DFT results

Task: estimate the optB86b-vdW result for chalcopyrite CdGeP2 (space group I-42d).
Answer: unit cell volume 361.6 Å³ and number of formula units Z 4